First-principles data

r2SCAN+rVV10 predicts that 67.1SiO2·9.2La2O3·17.3TiO2·6.4B2O3 glass (remark: a learned potential made the glass) has a phonon entropy at room temperature of 1.97 k_B per atom and a vibrational zero-point energy of 94.9 meV atom⁻¹.
r2SCAN+rVV10 gives Si62N38 glass (mass density 2.821 g cm⁻³) (remark: a learned potential made the glass) a phonon entropy at room temperature of 1.60 k_B per atom and a vibrational zero-point energy of 92.1 meV atom⁻¹.